Compound	Symmetry	Method	Conventional cell volume [Å³]	Number of atoms in the cell
Lu5In	P4/mmm	vdW-DF2	174.6	6